| Compound | Space group | Theory | Cell volume V [Å³] | Number of atoms in the cell | Volume per atom [Å³] |
|---|---|---|---|---|---|
| LaCrTeO6 | P-31m, no. 162 | MACE-MPA-0 (machine-learned potential) | 260.2 | 18 | 14.46 |